Compound, Space group, Theory, Remark, Total spin moment [μB/formula unit]
VMnNi2Sb2, "R3m, no. 160", r²SCAN+rVV10, -, 6.01
Cs3Sb2I9, "P-3m1, no. 164", DFT-PBE, -, 0.00
Na4RuH6, P4/mnc, r²SCAN+rVV10, -, 0.00
BaSnWO6, P312, PBE0, -, 0.00
Fe5Rh, C2/m, DFT-PBEsol, -, 13.24
Au2RuO6, "P2_1/c, no. 14", r²SCAN+rVV10, -, 0.00
K9Ga25As20, "P-43m, no. 215", r²SCAN+rVV10, -, 0.00
CsCl-type HgMn, -, DFT-r2SCAN, -, 0.00
Cu2Zn3S4, "P4_12_12, no. 92", r²SCAN+rVV10, -, 0.00
Mn2CrSn, "F-43m, no. 216", DFT-r2SCAN, another spin order may be lower, 11.45
CoNi5, P4/mmm, r²SCAN-L, -, 4.91
La5Ge3N, Pnma, r²SCAN+rVV10, -, 0.00